DyIrSi3 (space group I4mm, No. 107), +2% uniaxial deformation along [100], cell otherwise fixed; r2SCAN; computed energy band gap 0.00 eV